Calculated properties

[HSE06] Mg2HgCdS4 (#121): computed band gap = 2.6 eV
[r²SCAN+rVV10] C17H13ClN2O (#2): mean Bader basin volume (C) = 10.6 Å³, mean Bader basin volume (H) = 6.0 Å³, mean Bader basin volume (O) = 16.4 Å³, mean Bader basin volume (N) = 13.6 Å³, mean Bader basin volume (Cl) = 30.9 Å³
[r2SCAN] Ag4TeSe (Amm2): interband ε2 (0.5 eV) = 5.6, interband ε2 (0.75 eV) = 5.5, interband ε2 (1 eV) = 5.8, interband ε2 (1.25 eV) = 8.8, interband ε2 (1.5 eV) = 10, interband ε2 (2 eV) = 7.4
[vdW-DF3-opt2] C2H6Se6 (#14), uniaxial strain ∥ [010]: -1.5%: computed band gap = 0.7 eV